Formula  Space group  Functional  Result
Ca₃MgSn  No. 63  DFT (r2SCAN)  unit cell volume (20 atoms) 609.8 Å³
Sc₃LiIn₃Si₂  No. 189  DFT (r2SCAN)  unit-cell volume 174.2 Å³; number of atoms in the cell 9